{"formula": "FeHf5Sb2", "sg": "I4/mcm", "xc": "r²SCAN", "plasma frequency [eV]": 2.64, "√⟨v_F²⟩ [×10⁵ m/s]": 2.70, "ρ·λ [×10⁻¹⁶ Ω m²]": 20.9, "ħω_p,min [eV]": 2.06, "ωp,max [eV]": 3.53, "electrical resistivity times electron mean free path (ρ·λ) for transport along the best axis [×10⁻¹⁶ Ω m²]": 12.4}
{"formula": "RuNb2Zr", "sg": "Immm", "xc": "r²SCAN", "Re(ε) at 633 nm": -0.42, "dielectric loss factor ε″ at 633 nm wavelength": 34}
{"formula": "nickel monoboride", "sg": "I41/amd", "xc": "r²SCAN", "plasma frequency [eV]": 4.30, "√⟨v_F²⟩ [×10⁵ m/s]": 2.86, "ρ·λ [×10⁻¹⁶ Ω m²]": 9.81, "ħω_p,min [eV]": 3.65, "ωp,max [eV]": 4.60, "electrical resistivity times electron mean free path (ρ·λ) for transport along the best axis [×10⁻¹⁶ Ω m²]": 8.98}
{"formula": "BaMgMnTe3", "sg": "Cmcm", "xc": "r2SCAN+rVV10", "vibrational Helmholtz energy A_vib at 50 K [meV atom⁻¹]": 19, "vibrational Helmholtz energy A_vib at 100 K [meV atom⁻¹]": 12, "vibrational Helmholtz energy A_vib at 200 K [meV atom⁻¹]": -17, "vibrational Helmholtz energy A_vib at 298 K [meV atom⁻¹]": -57, "vibrational Helmholtz energy A_vib at 600 K [meV atom⁻¹]": -225, "vibrational Helmholtz energy A_vib at 1000 K [meV atom⁻¹]": -507}
{"formula": "TaLi2O3", "sg": "Immm", "xc": "r²SCAN", "minimum Ta–O interatomic distance [Å]": 2.00, "minimum Li–O interatomic distance [Å]": 2.02}
{"formula": "Zr3Pd4Zn4", "sg": "Immm", "xc": "r²SCAN", "hyperbolic bandwidth [eV]": 0.00, "average interband ε₂ between 800 and 2500 nm": 46}
{"formula": "Al2InSb3", "sg": "Cc", "xc": "r2SCAN+rVV10", "mh* (17° from a*) [mₑ]": 0.36, "hole effective mass at 17° from the c axis [mₑ]": 0.38, "b-axis hole mass mh,b [mₑ]": 0.42}
{"formula": "Hf3S2Se3Te", "sg": "Cm", "xc": "rVV10", "E_form [eV atom⁻¹]": -1.14}
{"formula": "Ti3OsB4", "sg": "Amm2", "xc": "r²SCAN", "elastic shear modulus [GPa]": 198, "elastic modulus [GPa]": 473}
{"formula": "zinc-blende GaSb", "sg": "F-43m", "case": "Ga on Sb's site next to a vacancy of Sb", "xc": "HSE06", "remark": "Ga_Sb–v_Sb(0) may not be converged; Ga_Sb–v_Sb can rearrange into a lower defect", "total spin moment for q = 0 [Bohr magnetons]": 1}
{"formula": "ordered Mg0.5Hg0.5O", "sg": "R-3m", "xc": "HSE06", "magnetization M [μ_B/atom]": 0.00}
{"formula": "InB4P2Sb3", "sg": "R3m", "case": "at 4 GPa", "xc": "PET-OMat-S (machine-learned potential)", "min. optical phonon freq. at Γ (imag. as negative) [cm^-1]": 47.98}
{"formula": "molybdenum sulfide selenide", "sg": "P-3m1", "xc": "r2SCAN + spin-orbit coupling", "remark": "The undoped crystal's own electrons and holes change the coefficient by 10 μV/K or more up to 10¹⁹ per cm³ at 900 K, and the second set's often at heavier doping and lower temperature too. Those values hang on the gap, and on giving electrons and holes the same relaxation time. r2SCAN usually makes a gap too narrow. HSE06 gives these bands a gap of 1.26 eV", "ratio of electrical conductivity to relaxation time at 600 K without doping [×10¹⁸ per Ω m s]": 0.0026, "ratio of electrical conductivity to relaxation time at 900 K without doping [×10¹⁸ per Ω m s]": 0.068}
{"formula": "Al7N2P5", "sg": "I-4m2", "case": "on the lattice of Ga7N2P5", "xc": "PBEsol", "photon energy at which the absorption coefficient reaches 10 μm⁻¹ [eV]": 2.567, "reflectance at 589 nm [%]": 29.75, "real refractive index (589 nm)": 3.384, "real refractive index (193 nm)": 1.660, "optical extinction coefficient at a wavelength of 193 nm": 2.649}
{"formula": "GaFe3Nb2", "sg": "P63/mmc", "xc": "r²SCAN", "CIELAB lightness L*": 80, "a* value": 0.00, "b* coordinate in CIELAB colour space": 0.00, "CIELAB chroma C*": 0.00}
{"formula": "CaSe4Br6", "sg": "P-1", "xc": "HSE06", "computed VBM–CBM gap [eV]": 2.29}
{"formula": "Zn4Pt3Pd", "sg": "P4/mmm", "xc": "N12", "E_form [eV atom⁻¹]": -0.60}
{"formula": "AuOF", "sg": "C2/m", "xc": "LDA", "near-Fermi-level density of states (DOS, window half-width ≈ 0.2 eV) [states/eV per atom]": 0.772}
{"formula": "Sn2Se2S", "sg": "Immm", "xc": "HSE06", "computed band gap with SOC [eV]": 0.00}
{"formula": "V2CAs MAX phase (10-10) surface", "xc": "r²SCAN", "E_vac − EF [eV]": 4.67}
{"formula": "AuSrSb", "sg": "P-6m2", "xc": "r2SCAN+rVV10", "Im ε_inter at ħω = 0.5 eV": 12, "Im ε_inter at ħω = 0.75 eV": 12, "Im ε_inter at ħω = 1 eV": 7.8, "Im ε_inter at ħω = 1.25 eV": 3.1, "Im ε_inter at ħω = 1.5 eV": 4.2, "Im ε_inter at ħω = 2 eV": 17}
{"formula": "lutetium pyrosilicate", "sg": "C2/m", "xc": "r²SCAN", "temperature coefficient of the band gap at room temperature [meV/K]": -1.07, "energy gap shift due to zero-point motion [meV]": -643, "total bandgap shift (zero-point + thermal) at room temperature [meV]": -819, "band gap shift ΔEg at room temperature relative to 0 K [meV]": -176, "mean optical dielectric constant": 3.10}
{"formula": "Au4Y5La", "sg": "P4/mmm", "xc": "r²SCAN", "R at λ = 450 nm [%]": 44, "R at λ = 550 nm [%]": 53, "R at λ = 633 nm [%]": 59, "R at λ = 650 nm [%]": 60}
{"formula": "ordered Sr0.25Ca0.75Po", "sg": "Pm-3m", "xc": "PBEsol", "elastic stiffness coefficient c44 [GPa]": 14.57, "ν (Hill average)": 0.251, "speed of sound (longitudinal, polycrystalline) [km s⁻¹]": 3.179, "polycrystalline shear wave velocity [km s⁻¹]": 1.834, "Debye temperature from elastic constants [K]": 185.4}
{"formula": "Gd6MoO12", "sg": "R-3", "xc": "r²SCAN", "magnetization M [μ_B/atom]": 0.00}
{"formula": "cubic zirconium nitride (100) on orthorhombic AlGaN2 (010) [wurtzite (10-10)]", "xc": "r2SCAN+rVV10", "remark": "this method failed a lab check: work of separation", "work of interfacial separation [J/m2]": 1.85}
{"formula": "alpha-titanium", "case": "uniaxially strained by -2% along [0001]", "xc": "PBEsol", "a [Å]": 2.920, "lattice parameter c [Å]": 4.494, "density ρ [g/cc]": 4.789, "⟨dNN⟩ [Å]": 2.809, "minimum first-shell coordination distance d_min of Ti [Å]": 2.809, "maximum first-shell Ti–neighbour separation r_max [Å]": 2.920, "measured": "unstrained Ti (P63/mmc): a = 2.951, c = 4.679 Å; unstrained Ti (α, hexagonal, P63/mmc): density = 4.5 g/cm³"}
{"formula": "amorphous Si0.9Mg0.1O1.16N0.5 on GaN", "xc": "r²SCAN", "remark": "a learned potential made the glass", "insulator density [g/cc]": 2.486, "ion-clamped dielectric constant of the insulator": 2.625}
{"formula": "Ga4RuCa", "sg": "Pmma", "xc": "r²SCAN", "CIELAB lightness L*": 76, "a* value": -2, "b* coordinate in CIELAB colour space": -3, "CIELAB chroma C*": 4}
{"formula": "CuIn2AsTe2", "sg": "I-4m2", "xc": "r2SCAN+rVV10", "specific heat capacity at room temperature [J/g·K]": 0.233}
{"formula": "Ca4YTe5", "sg": "I4/mmm", "xc": "r2SCAN+rVV10", "Im ε_inter at ħω = 0.5 eV": 0.71, "Im ε_inter at ħω = 0.75 eV": 12, "Im ε_inter at ħω = 1 eV": 2.6, "Im ε_inter at ħω = 1.25 eV": 1.5, "Im ε_inter at ħω = 1.5 eV": 0.70, "Im ε_inter at ħω = 2 eV": 0.27}
{"formula": "CmCl3", "sg": "P63/m", "xc": "r²SCAN", "ΔE_hull [meV atom⁻¹]": 0.0, "cohesion energy [eV atom⁻¹]": 4.47, "density ρ [g/cc]": 5.83, "net magnetisation [μB per formula unit]": 0.00, "formation energy with SOC [eV atom⁻¹]": -2.529}